{"compound": "Al2Hf5N3", "space_group": "R-3m, no. 166", "system": "partner: MgO(001), face: (0 0 1)", "method": "r2SCAN+rVV10", "work of adhesion to the MgO(001) surface from r2SCAN with the rVV10 van der Waals correction [J/m^2]": 0.79, "r2SCAN+rVV10 wetting ratio with MgO(001)": 0.16}
{"compound": "LaRh6Sb4", "space_group": "P-6m2", "method": "r2SCAN+rVV10", "work of adhesion to the MgO(001) surface from r2SCAN with the rVV10 van der Waals correction [J/m^2]": 0.67, "r2SCAN+rVV10 wetting ratio with MgO(001)": 0.20}